Within r2SCAN+rVV10, YB4 (100) on top of YGa2 (11-20) is found to have an ideal work of separation of 3.78 J m-2, a shortest film–substrate distance of 2.05 Å and a V_CPD of -0.70 eV. Within r2SCAN+rVV10, Ni2Si (001) on top of Cu3Au (100) is found to have an ideal work of separation of 3.60 J m-2, a shortest film–substrate distance of 2.26 Å and a V_CPD of 0.14 eV. Within r2SCAN+rVV10, Sm2O2Se (01-11) on top of CaGa4O7 (110) is found to have an ideal work of separation of 1.51 J m-2, a shortest film–substrate distance of 2.29 Å and an interface dipole barrier of -0.197 eV. PbBrF (001) on top of As2Te3 (100) was studied in r2SCAN+rVV10, where its ideal work of separation equals 0.20 J m-2, its shortest film–substrate distance equals 3.64 Å and its interface dipole barrier equals 0.04 eV. CaO2 (001) on top of triclinic HfZrO4 (001) [baddeleyite (001)] was studied in r2SCAN+rVV10, where its ideal work of separation equals 0.816 J m-2, its shortest film–substrate distance equals 2.12 Å and its interface dipole barrier equals -0.678 eV. Within r2SCAN+rVV10, 1T'-MoTe2 (001) on top of MoGe2 (001), lattice match 2 is found to have an ideal work of separation of 1.40 J m-2, a shortest film–substrate distance of 2.66 Å and a V_CPD of 0.435 eV. trigonal Si3N4 (10-10) on top of KF (100) was studied in r2SCAN+rVV10, where its ideal work of separation equals 1.49 J m-2, its shortest film–substrate distance equals 1.63 Å and its interface dipole barrier equals 1.82 eV. Within r2SCAN+rVV10, Nb5Se4 (110) on top of BaHCl (101) (remark: this method failed a lab check: work of separation) is found to have an ideal work of separation of 0.685 J m-2. Hf2Ge (112) on top of PtS2 (0001) was studied in r2SCAN+rVV10 (remark: this method failed a lab check: work of separation), where its ideal work of separation equals 2.68 J m-2. a Mo (110) coating on Nb2C (01−11) was studied in r2SCAN+rVV10, where its ideal work of separation equals 4.52 J m-2, its W_adh (upper limit 2 × metal surface energy) equals 4.52 J m-2, its Young's contact angle equals 70 deg and its interfacial spacing d equals 1.96 Å. AlAs (100) on top of monoclinic Al2O3 (100) was studied in r2SCAN+rVV10, where its ideal work of separation equals 0.76 J m-2, its shortest film–substrate distance equals 1.88 Å and its interface dipole barrier equals 1.64 eV. Y2SiO5 (10-1) on top of SrZnO2 (101) was studied in r2SCAN+rVV10, where its ideal work of separation equals 1.13 J m-2, its shortest film–substrate distance equals 2.00 Å and its interface dipole barrier equals 1.84 eV. Within r2SCAN+rVV10, Ag2SiS3 (001) on top of TaON (11-1) is found to have an ideal work of separation of 0.508 J m-2, a shortest film–substrate distance of 2.25 Å and an interface dipole barrier of 0.0213 eV. Within r2SCAN+rVV10, AlSb (110) on top of Ag2O3 (010) is found to have an ideal work of separation of 6.44 J m-2, a shortest film–substrate distance of 1.68 Å and an interface dipole barrier of -1.45 eV. Ir (111) on top of La10Si8O3 (10-10) was studied in r2SCAN+rVV10, where its ideal work of separation equals 3.79 J m-2, its shortest film–substrate distance equals 2.35 Å and its V_CPD equals 2.64 eV. Within r2SCAN+rVV10, Nb2B3 (111) on top of Cu (111), lattice match 4 is found to have an ideal work of separation of 3.16 J m-2, a shortest film–substrate distance of 2.04 Å and a V_CPD of -0.611 eV. Within r2SCAN+rVV10, Co2Si (001) on top of HfS2 (0001) (remark: this method failed a lab check: work of separation) is found to have an ideal work of separation of 0.88 J m-2. NiGe (001) on top of WSe2 (0001) was studied in r2SCAN+rVV10 (remark: this method failed a lab check: work of separation), where its ideal work of separation equals 0.42 J m-2. Within r2SCAN+rVV10, Fddd TiGe2(001) on R-3m Bi2Se3(0001) (remark: this method failed a lab check: work of separation) is found to have an ideal work of separation of 0.65 J m-2. Within r2SCAN+rVV10, CaS (100) on top of BaSnO3 (100), lattice match 3 is found to have an ideal work of separation of 0.893 J m-2, a shortest film–substrate distance of 2.34 Å and an interface dipole barrier of -0.496 eV. BaHI (001) on top of MoSe2 (0001) was studied in r2SCAN+rVV10, where its ideal work of separation equals 0.211 J m-2, its shortest film–substrate distance equals 3.67 Å and its interface dipole barrier equals -0.0511 eV. K2Se3 (110) on top of GeS (100) was studied in r2SCAN+rVV10, where its ideal work of separation equals 0.274 J m-2, its shortest film–substrate distance equals 3.00 Å and its interface dipole barrier equals -0.630 eV. Within r2SCAN+rVV10, MgV2O6 (001) on top of ScVO4 (101) is found to have an ideal work of separation of 0.77 J m-2, a shortest film–substrate distance of 2.09 Å and an interface dipole barrier of 0.63 eV. Within r2SCAN+rVV10, a Pb (001) coating on RuB2 (210) is found to have an ideal work of separation of 1.66 J m-2, a W_adh (upper limit 2 × metal surface energy) of 0.93 J m-2, a Young's contact angle of 0 deg and an interfacial spacing d of 1.56 Å. Pt (111) on top of CoSn (20-21) was studied in r2SCAN+rVV10, where its ideal work of separation equals 3.70 J m-2, its shortest film–substrate distance equals 2.50 Å and its V_CPD equals 1.02 eV. CsF (100) on top of Ba2ZrO4 (001) was studied in r2SCAN+rVV10, where its ideal work of separation equals 0.800 J m-2, its shortest film–substrate distance equals 2.72 Å and its interface dipole barrier equals -0.749 eV. Within r2SCAN+rVV10, a Pd (111) coating on ThO2 (110) (remark: this method failed a lab check: a work of adhesion's change between two substrates) is found to have an ideal work of separation of 1.35 J m-2, a W_adh (upper limit 2 × metal surface energy) of 1.35 J m-2 and a Young's contact angle of 106 deg. Within r2SCAN+rVV10, V (110) on top of tetragonal ZrO2 (100), lattice match 2 (remark: this method failed a lab check: work of separation) is found to have an ideal work of separation of 2.29 J m-2. CaAg (010) on top of Nd2O2Se (0001) was studied in r2SCAN+rVV10 (remark: this method failed a lab check: work of separation), where its ideal work of separation equals 0.77 J m-2. Within r2SCAN+rVV10, Fd-3m YPt2(110) on Fm-3m TiC(100) is found to have an ideal work of separation of 2.60 J m-2, a shortest film–substrate distance of 2.05 Å and a V_CPD of -0.219 eV. Within r2SCAN+rVV10, P-6m2 MoP(0001) on P4/mmm MnPd(110) is found to have an ideal work of separation of 4.09 J m-2, a shortest film–substrate distance of 2.59 Å and a V_CPD of -0.00127 eV. Within r2SCAN+rVV10, MgAl2C2 (10-11) on top of BaHI (001) is found to have an ideal work of separation of 0.276 J m-2, a shortest film–substrate distance of 2.99 Å and an interface dipole barrier of 0.0753 eV.